Computed values

| compound | space group | method | conventional cell volume (hexagonal axes) [Å³] | number of atoms in the cell | volume per atom [Å³] |
|---|---|---|---|---|---|
| Mo2CSi | R-3m | r²SCAN | 155.0 | 12 | 12.91 |